Computed values

GW (G0W0 from r2SCAN) predicts that HgZnS₂ [P4̄m2] has a calculated VBM–CBM gap of 1.6 eV.

HSE06 predicts that Ca₂BiMnO₆ [Cmc2₁] has a largest unsigned sphere-projected magnetic moment among manganese sites of 1.59 μ_B.

HSE06 predicts that a Sc–Hf defect pair (Sc_Zr–Hf_Zr) in baddeleyite (zirconia) has a pair binding energy (Fermi level in the middle of the gap, energy cost of separating the pair) of 0.01 eV, a pair binding energy (Fermi level at the conduction band minimum, energy cost of separating the pair) of 0.01 eV and a pair binding energy (neutral defects, energy cost of separating the pair) of 0.00 eV.

r2SCAN+rVV10 predicts that trigonal dititanium oxide (0001)/B3 aluminum antimonide (110), lattice match 3 (remark: this method failed a lab check: work of separation) has a work of separation of 2.46 J/m2.

r2SCAN predicts that V₅W₁₅Mo₂SnBi(001) surface [I4mm] has a γ_surf of 0.2 J/m2.

r2SCAN+rVV10 predicts that Rb₂Pt₂Cd [R3̄m] has a spectral width of the indefinite-permittivity range of 0.00 eV and an average interband dielectric loss factor ε″ over the 800–2500 nm band of 6.8.

TPSS gives omega-phase titanium (+1% uniaxial strain along [0001], other dimensions held) (remark: doubtful: the average over energy may be far from the value at the Fermi level itself, and can even change the other way) an electronic DOS in a window of about ±0.2 eV centered on the Fermi energy of 0.974 states/eV per atom.

r2SCAN+rVV10 predicts that CaSc₂Te₄ [P2/m] has a root-mean-square displacement of Ca along one axis at 0 K of 0.054 Å, a root-mean-square displacement of Sc along one axis at 0 K of 0.050 Å and a root-mean-square displacement of Te along one axis at 0 K of 0.040 Å.